Computed values

When Pt2Ga2Al (space group P-3m1) is calculated with PET-OMat-S (machine-learned potential), the lowest optical phonon at the zone centre (negative if imaginary) is 89.50 cm⁻¹.

When tetragonal SrAgPdGe2 (space group I-4m2) is calculated with DFT (PBEsol), the lowest optical phonon at the zone centre (negative if imaginary) is 50.25 cm⁻¹, the resistivity from phonons at 300 K (in the basal plane) is 25.90 μΩ cm, the resistivity from phonons at 300 K (along c) is 13.53 μΩ cm, the electron-phonon coupling constant λ is 0.482 and the electrons' mean free path at 300 K is 6.797 nm.

When the (201) cubic LaIrSi surface (space group P213) is calculated with r2SCAN meta-GGA, the surface energy is 1.44 J/m².

We ran r²SCAN+rVV10 on monoclinic Sn8Sb4Te3 (space group C2/m) and found that its states at Fermi level with spin-orbit coupling is 0.46 per eV per atom.